DFT results

| crystal | symmetry | theory | result |
|---|---|---|---|
| MgAlNpO6 | P-31c | r2SCAN | valence-band hole effective mass within the ab plane 3.8 m_e; c-axis hole effective mass 1.6 m_e |
| Ta4CoSi | I422 | r2SCAN | 5d orbital population per Ta atom (occupied states) 4.1; mean energy of the filled tantalum 5d states measured from the Fermi level -2.16 eV; 3d orbital population per Co atom (occupied states) 7.8; mean energy of the filled cobalt 3d states measured from the Fermi level -2.14 eV; 3p orbital population per Si atom (occupied states) 3.0; mean energy of the filled silicon 3p states measured from the Fermi level -3.97 eV |